glassy 73.3SiO2-22TiO2-4.7Al2O3 (mol%); r2SCAN+rVV10 (remark: a learned potential made the glass); mean Born charge of Al 2.67 e; mean Born charge of O -1.75 e; mean Born charge of Si 3.38 e; mean Born charge of Ti 3.84 e